Simulation summary

- La2CuAl3 (P3m1): MACE-MPA-0 (machine-learned potential) shear modulus (Hill average) 35.54 GPa, Young's modulus (Hill average) 86.86 GPa, elastic constant C11 136.7 GPa, elastic constant C12 39.67 GPa, elastic constant C13 36.75 GPa, elastic constant C33 44.77 GPa
- Al6Ge5 (R-3c), for T = 300 K: r2SCAN frequency below which heat is carried (50%) 40 cm-1, frequency below which heat is carried (90%) 94 cm-1
- Pd5MgAs (P4/mmm): r2SCAN nearest neighbours (Pd–As) 2.49 Å, nearest neighbours (Mg–Pd) 2.81 Å
- BeAu on SiGe(001): r2SCAN with HSE06 band edges (remark: this method failed its lab check) electron barrier 0.83 eV, hole barrier 0.20 eV
- amorphous Ge22Ga12Si8Se38.3S19.7: a learned potential density 3.917 g/cm³, number density 37.363 atoms/nm³, mean coordination 2.932
- NbO2 (niobium dioxide) (Pbca): r2SCAN magnetic moment 0.00 μB per atom
- PdCu2Ge (I-4m2): r2SCAN unscreened plasma energy of free electrons 6.81 eV, least unscreened plasma energy over polarisations 6.66 eV, lowest plasmon 16.48 eV, plasmonic quality −ε1/ε2 at 633 nm 0.45, sunlight absorbed by an opaque piece 33 %, daylight through a 10 nm film 31 %
- CoZrP (Pnma): HSE06 + SOC undoped conductivity over relaxation time (300 K) 21 ×10¹⁸ per Ω m s, undoped conductivity over relaxation time (600 K) 26 ×10¹⁸ per Ω m s, undoped conductivity over relaxation time (900 K) 34 ×10¹⁸ per Ω m s